Simulation summary

tetragonal indium monosulfide [I4/mmm]
functional: DFT-r2SCAN
hole mass (in the ab plane): 0.23 m_e
hole mass (along c): 0.59 m_e

BaAg4Sb2 [R-3m]
functional: DFT-PBEsol
formation energy: -0.34 eV per atom

rhombohedral InAlSb₂ [R3m], point defect v_In
functional: r2SCAN+rVV10 with HSE06 band edges
remark: further charges may be stable
transition level above valence band (-2/-3): 0.62 eV
transition level below conduction band (-2/-3): 0.54 eV

monoclinic Ra₂LaTaO₆ [C2/m]
functional: DFT-r2SCAN
calculated band gap: 4.03 eV